DFT results

tin carbide [P3m1, no. 156] by PET-OMAD-S (machine-learned potential) => unit cell volume (Z = 10) 318.8 Å³
FeMg30PbO32 [P4/mmm, no. 123] by r2SCAN+U => cell volume V 618.9 Å³, number of formula units Z 1, volume per atom 9.670 Å³
ZrGeO4 [I41/amd] by DFT (r2SCAN) => unit cell volume (Z = 4) 282.7 Å³
Ni9HoGe4 [I4/mcm, no. 140] by DFT (PBE) => conventional cell volume 733.0 Å³, number of formula units Z 4, volume per atom 13.09 Å³
Ra2CuAlS4 [Fddd] by hybrid DFT (HSE06) => unit cell volume 1667 Å³, number of formula units Z 8
PaNdO4 [P4/mmm, no. 123] by DFT (r2SCAN) => conventional cell volume (6 atoms) 81.84 Å³
Ga3AlCO4 [Cc, no. 9] by DFT-LDA => cell volume V (Z = 4) 471.9 Å³
ReEu2B2 [Pnma, no. 62] by PBE+U => cell volume V 433.2 Å³, number of formula units Z 4, volume per atom 21.66 Å³